Calculated properties

According to r²SCAN+U, Mg4VO5 [C2/m] has a spin-spiral energy gain over the lowest collinear state of 0.0 meV per magnetic atom, a deviation from collinearity of the nearest mutually rotated spins in the spin spiral of 0.00 ° and a spin-spiral twist rate q of 0 ° per nm.